DFT results

Zn2Ta2O7 (C2/c), electrons | HSE06 + SOC | thermoelectric power (TEP) at 600 K with doping of 1e+18 per cubic centimetre -669 μV/K | thermoelectric power (TEP) at 600 K with doping of 1e+19 per cubic centimetre -471 μV/K | thermoelectric power (TEP) at 600 K with doping of 1e+20 per cubic centimetre -275 μV/K | thermoelectric power (TEP) at 600 K with doping of 1e+21 per cubic centimetre -97 μV/K
zinc-blende GeSi (F-43m), (110) surface | r2SCAN+rVV10 | surface energy 1.58 J m-2
intermetallic Ca2NiAl4Sn2 (I4/mmm, tetragonal) | r²SCAN | interband imaginary permittivity ε″ at 3 eV 22 | interband imaginary permittivity ε″ at 5 eV 7.5
Hg4P2BrCl (I-4, tetragonal) | r²SCAN | average electron effective mass 0.13 m_e
intermetallic La2Pt3AgAl4 (P-4m2, tetragonal) | r²SCAN | interband imaginary permittivity ε″ at 0.5 eV 85 | interband imaginary permittivity ε″ at 0.75 eV 55 | interband imaginary permittivity ε″ at 1 eV 32 | interband imaginary permittivity ε″ at 1.25 eV 26 | interband imaginary permittivity ε″ at 1.5 eV 24 | interband imaginary permittivity ε″ at 2 eV 13
hafnium zirconium oxide HfZrO4 (Pc, monoclinic), Ta_Hf-V_Zr pair, compositionally ordered alloy | PBE0 (remark: Ta_Hf–v_Zr(+1) can rearrange into a lower defect; the host may rearrange around Ta_Hf–v_Zr(+1); Ta_Hf–v_Zr can rearrange into a lower defect; v_Zr(0) can rearrange into a lower defect; the host may rearrange around v_Zr(0); v_Zr can rearrange into a lower defect) | complex binding energy (Ta_Hf^{•} + V_Zr^{×} -> (Ta_Hf–V_Zr)^{•}, energy released on pairing) 0.31 eV
magnesium cadmium zinc oxide Mg14CdZnO16 (Pmmm, orthorhombic), electrons as charge carriers | HSE06 + SOC | maximum power factor divided by relaxation time at 300 K 2.4 ×10¹⁰ W/(m K² s) | maximum power factor divided by relaxation time at 600 K 6.8 ×10¹⁰ W/(m K² s) | maximum power factor divided by relaxation time at 900 K 12 ×10¹⁰ W/(m K² s)
C5H12MgN2O9 (P-1, triclinic) | r2SCAN+rVV10 | energy separation between the two highest valence bands 0.32 eV
intermetallic Cu3Ga7 (Im-3m, cubic) | r²SCAN | theoretical energy band gap 0.00 eV
antiperovskite Ca3SnO (Pm-3m, cubic), +2.25% (110) biaxial strain, out-of-plane dimension fixed | r2SCAN0 | theoretical energy band gap 1.23 eV
intermetallic V3W2Cr (Cmmm, orthorhombic) | r²SCAN (remark: metallic, and in good metals electrons carry most of the heat) | bulk-to-shear modulus ratio 2.55 | longitudinal speed of sound 5.18 km/s | shear wave velocity 2.63 km/s | mean acoustic wave velocity 2.95 km/s | Debye temperature θ_D 364 K | minimum lattice thermal conductivity 1.0 W/m-K
intermetallic Nb12In3Ga (Pmmm, orthorhombic) | r²SCAN | average Bader volume per Nb atom 17.8 Å^3 | average Bader volume per In atom 20.7 Å^3 | average Bader volume per Ga atom 17.6 Å^3